| crystal | symmetry | theory | result |
|---|---|---|---|
| SrCu$_{2}$Sn$_{2}$ intermetallic | C2/m, #12 | r2SCAN | interband ε2 (0.5 eV) 25; interband ε2 (0.75 eV) 20; interband ε2 (1 eV) 14; interband ε2 (1.25 eV) 12; interband ε2 (1.5 eV) 14; interband ε2 (2 eV) 16 |
| Mg$_{7}$Pd intermetallic | R-3m, #166 | r2SCAN | interband ε2 (3 eV) 4.7; interband ε2 (5 eV) 1.8 |